With r2SCAN, we obtain for BaMg2O3 in Immm, #71 (T/K = 600) a 50% thermal conductivity accumulation frequency at 100 nm grain size of 211 cm-1 and a 90% thermal conductivity accumulation frequency at 100 nm grain size of 429 cm-1.